[r2SCAN+rVV10] Ho (0001) grown on WS2 (0001) (remark: this method failed a lab check: work of separation): ideal work of separation = 1.50 J/m2
[r2SCAN with HSE06 band edges] Al6C3N2 [R-3m], Si_{N}, defect formation energy minimized over growth conditions: energy of formation for net charge 0 with the electron chemical potential at the VBM = 3.28 eV, energy of formation for net charge -1 with the electron chemical potential at the VBM = 3.44 eV
[r2SCAN+U] LiCrF4 [P21/c]: E_above_hull = 6 meV per atom, density ρ = 3.54 g/cm³
[r2SCAN+U] TiTaO4 [Cmm2]: E_above_hull = 9 meV per atom, density ρ = 7.09 g/cm³, spin-orbit-corrected formation energy per atom = -3.227 eV atom⁻¹
[r2SCAN meta-GGA] La2Co3PdAs4 [P-4m2]: D(EF) = 0.39 per eV per atom
[r2SCAN meta-GGA] Na2PdS2 [Cmc2_1], temperature: 300 K: third- to second-order force ratio F3/F2 in percent at classical thermal displacements = 22, four-phonon scattering as a percentage of all scattering of heat-carrying phonons = 16, percentage of lattice thermal conductivity from wave-like tunnelling = 8
[r2SCAN meta-GGA] ZrNbCSi [P-3m1]: density ρ = 6.190 g/cm³, mean nearest-neighbour distance = 2.369 Å, unit-cell parameter a = 3.273 Å, lattice constant c = 12.97 Å, mean distance between the silicon site and the 6 closest atoms = 2.755 Å
[DFT-LDA] Cd4SnSiO8 [P2/m]: me* = 0.16 mₑ
[GGA-PBEsol] Zr2AuC(001) slab [Cmcm], 9.3 Å thin film: DOS near EF (about ±0.2 eV) = 0.738 states/eV per atom
[r2SCAN meta-GGA] Ni2AgSn4(0001) slab [R-3m], 8.8 Å thin film: calculated Eg = 0.00 eV
[HSE06+D3(BJ)] ZrTeSe2S2 [P-1]: calculated lowest direct bandgap = 1.140 eV
[r2SCAN with HSE06 band edges] antifluorite magnesium methanide, V_{C}, defect formation energy minimized over growth conditions (remark: further charges may be stable): defect formation energy E^f for a mid-gap Fermi level = 1.03 eV
[r2SCAN meta-GGA] YScIr [C2/m]: mean Y Bader volume = 18.0 Å3, mean Sc Bader volume = 11.6 Å3, mean Ir Bader volume = 38.4 Å3
[r2SCAN with HSE06 band edges] Y2Hf2O5Se2 [I4/mmm], V_{Y}, defect formation energy minimized over growth conditions: energy of formation for net charge +1 with the electron chemical potential at the VBM = 2.14 eV, energy of formation for net charge -2 with the electron chemical potential at the VBM = 4.00 eV, energy of formation for net charge -3 with the electron chemical potential at the VBM = 4.88 eV
[r2SCAN meta-GGA] CoAl2 [I4/mmm]: elastic stiffness coefficient c13 = 122.1 GPa, elastic stiffness coefficient c33 = 222.9 GPa, elastic stiffness coefficient c44 = 159.1 GPa, polycrystalline Poisson's ratio ν (Hill average) = 0.298
[r2SCAN+U] BiCr3(BO3)4 [R32]: enthalpy of formation = -2.42 eV atom⁻¹
[r2SCAN with HSE06 band edges] Sm2CoScO6 [P2_1/c], Zr_{Sc}, defect formation energy minimized over growth conditions (remark: further charges may be stable): defect formation energy E^f for a mid-gap Fermi level = 0.25 eV
[r2SCAN+U] CuPdGaO4 [Imma]: size of the Ga NMR quadrupolar coupling CQ = 13.8 MHz, highest zero-field quadrupole resonance frequency of the Ga nuclei = 7.68 MHz
[HISS] Ta3Cu2 [I4/mmm]: calculated Eg = 0.00 eV
[r2SCAN+rVV10] CuTe (001) grown on LiH (100): shortest interatomic distance across the interface = 3.19 Å, interfacial dipole shift = 0.17 eV
[r2SCANh] double perovskite strontium aluminum tantalate: calculated max. energy gap near EF = 4.950 eV, calculated energy gap between occupied and unoccupied states = 4.950 eV
[r2SCAN+rVV10 with HSE06 band edges] CaSe (100) grown on hexagonal BN (0001): valence band offset ΔEv (positive if lower in the substrate) = 1.75 eV, conduction band offset ΔEc (positive if lower in the substrate) = -0.926 eV
[HSE06 hybrid DFT] GdPdP [P6_3/mmc]: calculated Eg = 0.00 eV
[GGA-PBEsol] PbGe3Se2Te2 [Fmm2]: V/N = 26.8 Å^3/atom